First-principles data

Au3BiTe4 (#12) by PET-OMat-S (machine-learned potential) -> cell volume (Z = 2) 450.0 Å³
Nb5V2 (#139) by PET-OMat-S (machine-learned potential) -> unit cell volume 237.9 Å³, number of atoms in the cell 14, volume per atom 16.99 Å³
CdSnTe2 (#160) by HSE06+D3 -> cell volume V (hexagonal axes) 396.2 Å³, number of formula units Z 3, volume per atom 33.02 Å³
MnPdAgIn (#216) by DFT (PBEsol) -> cell volume V 261.7 Å³, number of atoms in the cell 16
Ba2Y2Pd3Au (#25) by DFT (r2SCAN) -> conventional cell volume (Z = 1) 219.8 Å³, volume per atom 27.48 Å³
CsCl-type MgAg by DFT-LDA -> unit cell volume (Z = 1) 33.85 Å³
SiS2 (P21/c) by r2SCAN+rVV10 -> unit-cell volume (12 atoms) 274.7 Å³
YCo2 (I41/amd) by DFT (r2SCAN) -> unit cell volume 208.7 Å³, number of atoms in the cell 12
ordered Ba1.5Sr0.5CuScO3Te (#99) by r2SCAN+rVV10 -> unit cell volume 293.3 Å³, number of atoms in the cell 16, volume per atom 18.33 Å³
AgFe2GaTe4 (I-42m) by r2SCAN+rVV10 -> unit cell volume 459.8 Å³, number of formula units Z 2
Mg3Ga2P4 (#121) by DFT (r2SCAN) -> volume of the unit cell 381.1 Å³, number of formula units Z 2, volume per atom 21.17 Å³
Ba3Al2Si2 (#71) by DFT (PBE) -> cell volume 441.1 Å³, number of formula units Z 2
MnZn4S5 (#156) by SevenNet-l3i5 (machine-learned potential) -> cell volume V 413.0 Å³, number of formula units Z 2
H2O (#20) by MACE-MPA-0+D3(BJ) (machine-learned potential) -> cell volume V (Z = 8) 203.9 Å³
LaAuAl3 (#107) by DFT (r2SCAN) -> volume of the conventional unit cell (Z = 2) 208.8 Å³
MoW3 (#225) by PET-MAD-S 1.6 (machine-learned potential) -> conventional cell volume 254.3 Å³, number of formula units Z 4, volume per atom 15.90 Å³
As2Te5 (#43) by r2SCAN+rVV10 -> unit cell volume (56 atoms) 2034 Å³
GeSi2N4 (#6) by GFN1-xTB (tight binding) -> unit cell volume 165.1 Å³, number of formula units Z 2
Nb3VFe4Sb4 (P-43m) by DFT (PBEsol) -> unit cell volume 200.4 Å³, number of atoms in the cell 12
AgNiPS4 (#1) by r2SCAN+rVV10 -> unit cell volume (63 atoms) 1198 Å³
La3AlC (Pm-3m) by DFT (PBEsol) -> unit cell volume (Z = 1) 135.1 Å³, volume per atom 27.03 Å³
Ba2SrRuS6 (#148) by MACE-MPA-0 (machine-learned potential) (remark: not the ground state) -> unit cell volume (hexagonal axes, Z = 3) 792.5 Å³, volume per atom 26.42 Å³
Y2ZrO5 (#62) by DFT (r2SCAN) -> cell volume (32 atoms) 377.3 Å³, volume per atom 11.79 Å³
Li2HgSiSSe3 (#8) by hybrid DFT (HSE06) -> unit cell volume 368.8 Å³, number of formula units Z 2